DFT results

Within r2SCAN, Mg7Cu2Ga2 (C2/m) is found to have a closest Cu–Ga contact distance of 2.58 angstrom, a closest Mg–Cu contact distance of 2.67 angstrom and a closest Mg–Ga contact distance of 2.74 angstrom.